DFT results

| crystal | symmetry | theory | result |
|---|---|---|---|
| Cu5Sn | F-43m | MS-B86bl | cell volume 319.6 Å³; number of atoms in the cell 24; volume per atom 13.32 Å³ |
| ScFeSi | Pnma | r²SCAN+rVV10 | cell volume (12 atoms) 184.1 Å³ |